According to PET-OMAD-S (machine-learned potential), SnSi₇ (R3) has a cell volume V (hexagonal axes) of 459.3 Å³ and a number of atoms in the cell of 24.
At the r2SCAN level, Gd₅Ru₂O₁₂ (C2/m) shows a unit-cell volume of 516.8 Å³ and a number of atoms in the cell of 38.
According to PBEsol, Ba₆SbB₃S₁₂ (P2₁/c) has a volume of the unit cell of 2164 Å³, a number of formula units Z of 4 and a volume per atom of 24.59 Å³.
According to r2SCAN, Hf₅ZrN₅ (C2/m) has a conventional cell volume (22 atoms) of 279.4 Å³.